1. 9R-barium manganite: r2SCAN+U, Reuss's bound at 300 K bulk modulus at 300 K (Reuss average, r2SCAN+U) 110.0 GPa